[HISS] Ir4SiGe (Pmn21): computed band gap = 0.00 eV